First-principles data

BaZnPF in P4/nmm, substitutional C on the P site (C_{P}), defect formation energy minimized over growth conditions; r2SCAN with HSE06 band edges (remark: further charges may be stable); formation energy E_f of the defect with charge 0 for a Fermi level at the top of the valence band: 2.89 eV; formation energy E_f of the defect with charge -1 for a Fermi level at the top of the valence band: 3.53 eV
ordered In0.75Al0.25Sb in P-43m, interstitial Sb (Sb_{i}), defect formation energy minimized over growth conditions; r2SCAN+rVV10 with HSE06 band edges; formation energy E_f of the defect with charge +3 for a Fermi level at the top of the valence band: 2.32 eV; formation energy E_f of the defect with charge +2 for a Fermi level at the top of the valence band: 2.50 eV; formation energy E_f of the defect with charge +1 for a Fermi level at the top of the valence band: 2.28 eV; formation energy E_f of the defect with charge 0 for a Fermi level at the top of the valence band: 2.77 eV; formation energy E_f of the defect with charge -1 for a Fermi level at the top of the valence band: 3.56 eV